| Crystal | Symmetry | Case | Functional | Remark | Result | lab value |
|---|---|---|---|---|---|---|
| NbSbO$_{5}$ | C2/c | - | DFT (r2SCAN) | - | energy of formation -2.16 eV per atom | - |
| nowackiite (Zn$_{3}$Cu$_{6}$As$_{4}$S$_{12}$) | - | - | DFT (r2SCAN) | - | band gap's slope at 300 K -0.37 meV/K; band gap's zero point shift -84 meV; band gap's shift at 300 K -151 meV; band gap's change from 0 to 300 K -67 meV; mean electronic permittivity 9.60 | - |
| V$_{3}$O$_{3}$Cl$_{2}$F | I4/m | - | r2SCAN+U | - | bulk modulus 35 GPa | - |
| InZn$_{2}$Rh | I4/mmm | - | DFT (r2SCAN) | - | wavelength (dip in reflectance) 620 nm; reflectance (dip in reflectance) 47 % | - |
| MnTi$_{15}$C$_{13}$ | R3m | - | DFT (PBEsol) | - | bulk modulus 205 GPa | - |
| Ba$_{2}$Te$_{3}$ | P-1 | - | r2SCAN+rVV10 | - | elastic constant (C45) -1.1 GPa; elastic constant (C46) -2.7 GPa; elastic constant (C56) -1.0 GPa | - |
| NbTiLaBaO$_{6}$ | P-43m | - | DFT (r2SCAN) | - | shear modulus 85 GPa; Young's modulus 220 GPa | - |
| EuO | Fm-3m | - | rev-vdW-DF2 | - | energy of formation -3.01 eV per atom | formation enthalpy -592 kJ/mol (298 K) |
| Ta4Zn5 | I4/mmm | - | DFT (r2SCAN) | - | elastic constant (C11) 210 GPa; elastic constant (C12) 88.6 GPa; elastic constant (C13) 132 GPa; elastic constant (C33) 229 GPa; elastic constant (C44) 113 GPa; elastic constant (C66) 80.9 GPa | - |
| AuSr$_{2}$As | R-3m | - | hybrid DFT (HSE06) | doubtful: it includes the strain energy of another functional's geometry | energy of formation -0.97 eV per atom | - |
| Pb$_{4}$SSe$_{2}$Te | Imma | Imma order with 62% unlike pairs | WC | doubtful: it includes the strain energy of another functional's geometry | energy of formation -0.51 eV per atom | - |
| BiMo$_{3}$ | P4/nmm | - | r2SCAN+rVV10 | - | energy of formation 0.04 eV per atom | - |
| Na2SrNpCl8 | P2/m | - | r2SCAN+rVV10 | - | effective density of valence states at 300 K 9.2e+20 per cm³; distance to the next valence band of its spin 0.00 eV; distance to the valence top of the other spin 0.02 eV | - |
| LaCuSrSe$_{3}$ | P2$_{1}$/m | - | revPBE0 | - | calculated band gap 2.22 eV | - |
| Ag$_{1.5}$Cu$_{1.5}$PS$_{4}$ | Pmn2$_{1}$ | randomly mixed alloy | DFT (r2SCAN) | - | energy of formation -0.30 eV per atom | - |
| Mo$_{4}$W$_{5}$V | P4/mmm | - | DFT (r2SCAN) | - | absorption of a small sphere in water (400 to 700 nm) 10 μm²/μm³; absorption of a small sphere in water (700 to 1350 nm) 4.2 μm²/μm³ | - |